{"formula": "MnO5Zn4", "sg": "I-4", "case": "temperature: 300", "xc": "r2SCAN+U", "share of the heat-carrying phonons' scattering that is by four-phonon collisions at 300 K by the Boltzmann equation in r2SCAN+U [%]": 14.9, "free path beyond which half of the heat is carried at 300 K by the Boltzmann equation in r2SCAN+U [nm]": 137.7, "rise in the lattice thermal conductivity in r2SCAN+U at 300 K with one isotope of each element [%]": 6.8}
{"formula": "AgMnVO5", "sg": "Pbam", "case": "temperature: 300", "xc": "r2SCAN+U", "share of the heat-carrying phonons' scattering that is by four-phonon collisions at 300 K by the Boltzmann equation in r2SCAN+U [%]": 12.4, "free path beyond which half of the heat is carried at 300 K by the Boltzmann equation in r2SCAN+U [nm]": 26.0}
{"formula": "SnV6O12", "sg": "P-1", "case": "temperature: 300", "xc": "r2SCAN+U", "share of the heat-carrying phonons' scattering that is by four-phonon collisions at 300 K by the Boltzmann equation in r2SCAN+U [%]": 8.0, "free path beyond which half of the heat is carried at 300 K by the Boltzmann equation in r2SCAN+U [nm]": 27.9, "rise in the lattice thermal conductivity in r2SCAN+U at 300 K with one isotope of each element [%]": 0.17}
{"formula": "Cu4O3", "sg": "I41/amd", "case": "temperature: 300", "xc": "r2SCAN+U", "share of the heat-carrying phonons' scattering that is by four-phonon collisions at 300 K by the Boltzmann equation in r2SCAN+U [%]": 18.5, "free path beyond which half of the heat is carried at 300 K by the Boltzmann equation in r2SCAN+U [nm]": 38.7, "rise in the lattice thermal conductivity in r2SCAN+U at 300 K with one isotope of each element [%]": 3.1}